First-principles data

Mg3Cd5Se16 in P1, temperature: 300 by Boltzmann equation in PET-MAD, on a structure that the potential relaxed and DFT didn't -> average phonon thermal conductivity at 300 K from Boltzmann transport with an ML potential 1.31 W/m·K, κ_L along the highest-κ_L direction (BTE, MLIP, 300 K) 1.37 W/m·K, κ_L along the lowest-κ direction at 300 K (MLIP, BTE) 1.26 W/m·K, ratio of maximum to minimum directional lattice thermal conductivity at 300 K from the Boltzmann transport equation with a machine learning interatomic potential 1.09, direction-averaged LTC in the isotopically pure limit at 300 K (MLP-based phonon BTE) 1.31 W/m·K, average fractional linewidth Γ/ω at T = 300 K from the phonon BTE with an ML potential 2.74 %
TiS2 in P-3m1, temperature: 300 by Boltzmann equation in PET-MAD, on a structure that the potential relaxed and DFT didn't -> average phonon thermal conductivity at 300 K from Boltzmann transport with an ML potential 7.57 W/m·K, direction-averaged LTC in the isotopically pure limit at 300 K (MLP-based phonon BTE) 7.60 W/m·K, average fractional linewidth Γ/ω at T = 300 K from the phonon BTE with an ML potential 6.43 %, ratio of coherences' conductivity κ_C to total lattice thermal conductivity at 300 K (Boltzmann equation, machine-learned force field) 2.28 %, 4ph share of the total scattering rate of heat-carrying phonons at 300 K (phonon BTE with an ML potential) 12.2 %, MFP below which phonons contribute 50% of κ_lat at 300 K (ML potential, BTE) 37.6 nm [expt.: TiS2 (CdI2 type, P-3m1): thermal conductivity = 4 W/(m K) (polycrystal, 298 K, approximate value)]
CsZn2SnP3 in Ama2, temperature: 300 by Boltzmann equation in PET-MAD, on a structure that the potential relaxed and DFT didn't -> average phonon thermal conductivity at 300 K from Boltzmann transport with an ML potential 5.78 W/m·K, κ_L along the highest-κ_L direction (BTE, MLIP, 300 K) 5.93 W/m·K, κ_L along the lowest-κ direction at 300 K (MLIP, BTE) 5.59 W/m·K, ratio of maximum to minimum directional lattice thermal conductivity at 300 K from the Boltzmann transport equation with a machine learning interatomic potential 1.06, direction-averaged LTC in the isotopically pure limit at 300 K (MLP-based phonon BTE) 5.85 W/m·K, average fractional linewidth Γ/ω at T = 300 K from the phonon BTE with an ML potential 1.41 %
AgIn3As2Te2 in P-4m2, temperature: 300 by Boltzmann equation in PET-MAD, on a structure that the potential relaxed and DFT didn't (remark: without scattering by electrons) -> average phonon thermal conductivity at 300 K from Boltzmann transport with an ML potential 2.62 W/m·K, κ_L along the highest-κ_L direction (BTE, MLIP, 300 K) 2.95 W/m·K, κ_L along the lowest-κ direction at 300 K (MLIP, BTE) 1.97 W/m·K, ratio of maximum to minimum directional lattice thermal conductivity at 300 K from the Boltzmann transport equation with a machine learning interatomic potential 1.50, direction-averaged LTC in the isotopically pure limit at 300 K (MLP-based phonon BTE) 2.63 W/m·K, 300 K lattice thermal conductivity (LTC) along a from the Peierls–Boltzmann equation using a machine-learned potential 2.95 W/m·K
MgAl2GeAs4 in I-42m, temperature: 300 by Boltzmann equation in PET-MAD, on a structure that the potential relaxed and DFT didn't -> average phonon thermal conductivity at 300 K from Boltzmann transport with an ML potential 28.52 W/m·K, κ_L along the highest-κ_L direction (BTE, MLIP, 300 K) 28.97 W/m·K, κ_L along the lowest-κ direction at 300 K (MLIP, BTE) 27.62 W/m·K, ratio of maximum to minimum directional lattice thermal conductivity at 300 K from the Boltzmann transport equation with a machine learning interatomic potential 1.05, direction-averaged LTC in the isotopically pure limit at 300 K (MLP-based phonon BTE) 29.06 W/m·K, average fractional linewidth Γ/ω at T = 300 K from the phonon BTE with an ML potential 0.48 %